First-principles data

PET-OMat-S+D3(BJ) (machine-learned potential) predicts that Ag₂HgGeS₃Te (space group Cm, monoclinic) has a unit cell volume of 390.2 Å³ and a number of formula units Z of 2.
r²SCAN+rVV10 gives CsNa₂PuI₆ (space group R3, rhombohedral) a unit cell volume (hexagonal axes) of 1290 Å³ and a number of formula units Z of 3.
r2SCAN gives YCu₂As₂ (space group P3̄m1, trigonal) a unit cell volume (Z = 1) of 93.03 Å³.
rev-vdW-DF2 predicts that B₂NAs (space group P4̄m2, tetragonal) has a unit cell volume (4 atoms) of 38.71 Å³.
r²SCAN+D3(BJ)-ATM predicts that Rb2LiZrOF5 (space group I4mm) has a unit cell volume of 300.7 Å³ and a number of formula units Z of 2.
BLYP predicts that CsScS2 (space group R-3m) has a unit cell volume (hexagonal axes, 12 atoms) of 332.0 Å³ and a volume per atom of 27.67 Å³.
PET-MAD-S 1.6 (machine-learned potential) gives InAl₂Sb₃ (space group Imm2, orthorhombic) a unit cell volume (Z = 2) of 374.5 Å³ and a volume per atom of 31.20 Å³.
HSE12s predicts that ZrVCu₂Pb₄ (space group P4mm, tetragonal) (remark: doubtful) has a unit cell volume (Z = 1) of 173.7 Å³ and a volume per atom of 21.71 Å³.
r2SCAN predicts that Ca₂Ir₂Cu (space group Immm, orthorhombic) has a unit cell volume (Z = 2) of 200.7 Å³.
RPBE predicts that carborundum (space group P6̄m2, hexagonal) has a unit cell volume (Z = 1) of 18.65 Å³ and a volume per atom of 9.324 Å³.
r2SCAN predicts that MgHf₄Nb₆Sn₄C₈ (space group P2/m, monoclinic) has a unit cell volume (Z = 1) of 356.7 Å³ and a volume per atom of 15.51 Å³.
r²SCANh predicts that Ni₂Pd₅O₁₂ (space group P2/m, monoclinic) has a unit cell volume (Z = 1) of 221.3 Å³.
r2SCAN gives ZnIn₂GeN₄ (space group Pna2₁, orthorhombic) a unit cell volume of 426.9 Å³ and a number of formula units Z of 4.
r²SCAN+rVV10 predicts that Rb2AgAsSe4 (space group Fddd) has a unit cell volume (Z = 8) of 2001 Å³ and a volume per atom of 31.27 Å³.
HSE06 predicts that CsSbS₂ (space group R3m, rhombohedral) has a unit cell volume (hexagonal axes, 12 atoms) of 350.1 Å³.
r2SCAN gives LiCu₄Ga₁₅As₁₀S₁₀ (space group P4̄, tetragonal) a unit cell volume (Z = 1) of 831.2 Å³.